Computed values

Crystal & Space group & Case & expt. & Theory & Remark & Result \\
\hline
P63mc CdSe(11-20) on R-3m MgAl2Se4(0001) & - & - & - & r2SCAN+rVV10 with HSE06 band edges & - & E$_v$(film) - E$_v$(substrate) -0.52 eV; E$_c$(film) - E$_c$(substrate) -1.02 eV \\
epsilon-diindium trisulfide & - & $\mathrm{Zr_{In}}$, growth conditions most conducive to defect formation & - & r2SCAN with HSE06 band edges & further charges may be stable & formation energy (charge +1, Fermi level at VBM) -1.27 eV; formation energy (charge 0, Fermi level at VBM) 0.12 eV \\
rhombohedral InSbSeTe$_2$ & R$\bar{3}$m, No. 166 & two-dimensional crystal, 2-layer & - & SevenNet-l3i5+D3(BJ) (machine-learned potential) & - & cleavage energy 0.4 J/m^2 \\
orthorhombic Ga$_4$SnSe$_7$ & Pmn2$_1$, No. 31 & - & Ga4SnSe7 (monoclinic, Pc): density = 5.009 g/cm³ (single crystal, X-ray density) & r2SCAN+rVV10 & - & E_above_hull 19 meV atom⁻¹; energy of cohesion 3.52 eV per atom; D$_{calc}$ 4.98 g cm⁻³; heat of formation with spin-orbit effects included -0.642 eV per atom \\
monoclinic Cs$_3$Cr$_2$O$_8$H & C2/m, No. 12 & - & - & DFT-r2SCAN & - & H NQCC (absolute value) 0.035 MHz; position of the highest-frequency peak in the hydrogen NQR spectrum 0.028 MHz \\
trigonal K$_2$IrCuH$_6$ & P$\bar{3}$m1, No. 164 & - & - & DFT-r2SCAN & - & minimum iridium–hydrogen bond distance d$_{min}$ 1.69 Å; minimum copper–hydrogen bond distance d$_{min}$ 1.99 Å; minimum potassium–hydrogen bond distance d$_{min}$ 2.86 Å \\
orthorhombic Cs$_2$Mn$_3$S$_4$ & Ibam, No. 72 & - & - & DFT-r2SCAN & - & modulus of rigidity 18 GPa; elastic modulus 44 GPa \\
tetragonal Ba$_2$Al$_2$Sn$_5$ & P4/mmm, No. 123 & - & - & DFT-r2SCAN & - & density of states at the Fermi energy including spin-orbit interaction 0.46 per eV per atom \\